{"compound": "titanium orthosilicate", "space_group": "I-4", "method": "PBEsol", "lowest optical phonon at the zone centre (negative if imaginary) [cm⁻¹]": 20.25, "mean electronic relative permittivity": 2.598, "long-wavelength refractive index (mean over directions)": 1.612, "birefringence (extraordinary less ordinary index)": 0.000}
{"compound": "antiperovskite Ca3SbN", "method": "phonons at Γ and the response to a field (r2SCAN)", "static permittivity, as AMSET was given it": 23.1, "polar phonon's effective energy [meV]": 37}
{"compound": "cesium rubidium niobium chloride CsRbNbCl6", "space_group": "P-31c", "method": "r2SCAN+rVV10", "site moments (Nb) [μB]": 0.64}
{"compound": "Ba2Sr2Pt", "space_group": "P4/mmm", "method": "r2SCAN", "computed band gap with spin-orbit coupling [eV]": 0.00}